[r²SCAN+rVV10 with HSE06 band edges] silver copper aluminum telluride AgCuAl2Te4 in I-42m, Vac_{Cu} center: E(1−/0) - E_VBM = 0.07 eV, E_CBM - E(1−/0) = 1.42 eV
[r²SCAN with HSE06 band edges] S2TeZn3 in Cc, Vac_{Te} center: E(0/2+) - E_VBM = 1.23 eV, E_CBM - E(0/2+) = 1.35 eV
[DD-RSH-CAM] Sc2Te3 in Fddd, F on Te's site, site 16e at 0.38 0.12 0.12: E(0/1+) - E_VBM = 0.68 eV, E_CBM - E(0/1+) = 0.00 eV
[HSE06] MoO6TeZn in P2_12_12, F_{O} center, 4c (0.22, 0.67, 0.11) (remark: further charges may be stable): E(1−/1+) - E_VBM = 3.46 eV, E_CBM - E(1−/1+) = 0.67 eV
[r²SCAN with HSE06 band edges] MgCuAs in P4/nmm, Cu vacancy (remark: Its formation energy is below zero at every Fermi level, so either the crystal takes up this defect in bulk, or a competing phase that would limit it isn't listed): E(1−/0) - E_VBM = 0.01 eV, E_CBM - E(1−/0) = 0.22 eV
[r²SCAN with HSE06 band edges] Ca2Al2O5 in Fmmm, Al on Ca's site (remark: further charges may be stable): E(1−/1+) - E_VBM = 4.41 eV, E_CBM - E(1−/1+) = 0.74 eV, E(2−/1−) - E_VBM = 5.12 eV
[HSE06] In6O12Te in R-3, Mg_{In} center: E(1+/2+) - E_VBM = 0.73 eV, E_CBM - E(1+/2+) = 2.14 eV, E(1−/1+) - E_VBM = 1.01 eV, E_CBM - E(1−/1+) = 1.86 eV
[r²SCAN+rVV10 with HSE06 band edges] Hg3CdS4 in I-42m, S on Cd's site (remark: further charges may be stable): E(1+/2+) - E_VBM = 0.20 eV, E_CBM - E(1+/2+) = 0.62 eV, E(0/1+) - E_VBM = 0.62 eV, E_CBM - E(0/1+) = 0.20 eV